DFT results

1. AgCuSb2Se4 (C2), 121Sb Mössbauer spectrum: r2SCAN+rVV10 δ(Sb) relative to InSb -6.42 mm/s, Sb Mössbauer quadrupole coupling constant e²qQ 5.44 mm/s, Vzz at the Sb nucleus -12.4 ×10²¹ V/m², Sb-site field-gradient asymmetry parameter 0.62
2. IrSbS₄ (No. 12), 121Sb Mössbauer resonance: r2SCAN+rVV10 δ(Sb) relative to InSb 0.08 mm/s, Sb Mössbauer quadrupole coupling constant e²qQ 4.80 mm/s, Vzz at the Sb nucleus -10.9 ×10²¹ V/m², Sb-site field-gradient asymmetry parameter 0.54